First-principles data

crystal; space group; functional; total spin moment [μB per formula unit]
orthorhombic CoRh5Sc6; Cmmm; r²SCAN; 0.49